DFT results

At the r²SCAN level, CrSi2 [Fddd] shows a conventional cell volume (24 atoms) of 277.8 Å³.
According to r²SCAN, Pd2SrAs2 [I4/mmm] has a unit cell volume of 209.2 Å³, a number of formula units Z of 2 and a volume per atom of 20.92 Å³.
At the GFN1-xTB (tight binding) level, InTi3N4 [Pm-3m] shows a unit cell volume (8 atoms) of 68.30 Å³.
At the MACE-MPA-0 (machine-learned potential) level, PbAuAsO4 [P-1] (remark: doubtful: it relaxed to a cell whose proportions differ from the given one's by over 8%) shows a unit cell volume of 256.7 Å³ and a number of atoms in the cell of 14.
At the EAM (force field) level, Al10CuTa [R-3] (remark: doubtful: it relaxed to a cell whose proportions differ from the given one's by over 8%) shows a volume of the conventional unit cell (hexagonal axes) of 591.6 Å³ and a number of atoms in the cell of 36.
At the PBEsol+D3(BJ) level, AlGaAs2 [P3m1] shows a volume of the conventional unit cell of 89.46 Å³ and a number of formula units Z of 1.
At the r2SCAN+SOC level, SnAl2Rh2 [P-3m1] shows a volume of the conventional unit cell (5 atoms) of 83.62 Å³.
At the r²SCAN level, β-NbON shows a cell volume of 128.6 Å³ and a number of atoms in the cell of 12.
According to mBEEF, Hg2CuBS4 [I-4] has a unit cell volume (16 atoms) of 309.2 Å³ and a volume per atom of 19.33 Å³.
According to GGA-PBEsol, AlMn4C [I422] has a unit cell volume (12 atoms) of 117.4 Å³ and a volume per atom of 9.787 Å³.
According to WC, MoLaN3 [Pmc21] (remark: doubtful: it relaxed to a cell whose proportions differ from the given one's by over 8%) has a conventional cell volume (Z = 2) of 129.2 Å³.
At the r2SCAN+U level, FeGa3O6 [P21/m] shows a cell volume V of 213.0 Å³ and a number of formula units Z of 2.
At the r2SCAN+rVV10 level, TaFeTe3 [P21/m] shows a unit cell volume (10 atoms) of 267.5 Å³.
At the GGA-PBEsol level, Al2InSb3 [C2] shows a unit cell volume of 742.8 Å³ and a number of atoms in the cell of 24.
According to r2SCAN+SOC, La3CBi [Pm-3m] has a volume of the unit cell of 142.7 Å³ and a number of formula units Z of 1.
At the r2SCAN+rVV10 level, vacancy-ordered double perovskite TiRb2Cl6 shows a cell volume V (36 atoms) of 954.7 Å³ and a volume per atom of 26.52 Å³.